Simulation summary

Task: estimate the r2SCAN+U result for CoV2F9 (C2).
Answer: calculated bandgap energy 0.00 eV

Task: estimate the r2SCAN result for LaPd₂Au₁₀ (Fmmm, no. 69).
Answer: nearest-neighbour bond length d(Pd–Au) 2.71 angstrom, shortest Au–Au bond length 2.78 angstrom and nearest-neighbour bond length d(La–Au) 3.20 angstrom